Calculated properties

Crystal	Symmetry	Functional	Result
ZrSi2C3	Imm2	r2SCAN-L	cell volume V 145.6 Å³; number of atoms in the cell 12
cubic BAs	F-43m	PET-OMAD-S (machine-learned potential)	conventional cell volume (8 atoms) 109.1 Å³
Pt4NiMo	P2/c	DFT (r2SCAN)	volume of the unit cell 176.2 Å³; number of formula units Z 2
CaCoCrVSe6	P312	DFT (r2SCAN)	conventional cell volume 221.3 Å³; number of atoms in the cell 10
UFeBa2O6	I4/mmm	r2SCAN+U	cell volume V 300.2 Å³; number of atoms in the cell 20
NaLaZrTiO6	P2/m	DFT (PBE)	unit cell volume 128.6 Å³; number of formula units Z 1; volume per atom 12.86 Å³
Cd16RuSi15N32	P1	DFT (r2SCAN)	unit cell volume 768.0 Å³; number of atoms in the cell 64
Ti6O2N	P4_2/mnm	DFT (PBEsol)	cell volume (18 atoms) 215.5 Å³
InIr4Fe3	Pmmm	DFT (PBEsol)	unit cell volume 112.5 Å³; number of formula units Z 1
gamma′-Co3W	-	SevenNet-0 (machine-learned potential)	unit cell volume 46.73 Å³; number of atoms in the cell 4; volume per atom 11.68 Å³
ordered AlSb0.5As0.5	P-4m2	PBE+D3(BJ)	unit-cell volume 104.7 Å³; number of atoms in the cell 4
Hg3AsSe4I	P6_3mc	r2SCAN+D4	conventional cell volume 528.7 Å³; number of formula units Z 2; volume per atom 29.37 Å³